DFT results

When Nb4CrSi3 (I4/mcm) is calculated with r²SCAN, the total spin moment per formula unit is 0.00 μB.
When Ni6SiSb (P4/mmm) is calculated with r²SCAN, the magnetic moment is 0.00 μB per formula unit.